Computed values

SevenNet-0 (machine-learned potential) predicts that Pb<sub>2</sub>SnHfO<sub>6</sub> [P4mm, No. 99] has a volume of the conventional unit cell (10 atoms) of 143.8 Å³.
PET-MAD-S 1.6 (machine-learned potential) gives Ga<sub>2</sub>InN<sub>3</sub> [P-3m1, No. 164] a volume of the conventional unit cell (12 atoms) of 125.4 Å³ and a volume per atom of 10.45 Å³.
PET-OMat-S (machine-learned potential) predicts that HfVGa [P4/nmm, No. 129] has a volume of the conventional unit cell of 101.8 Å³ and a number of atoms in the cell of 6.
PBEsol gives K2InGaSb2 [Cm] a volume of the conventional unit cell of 403.2 Å³ and a number of atoms in the cell of 12.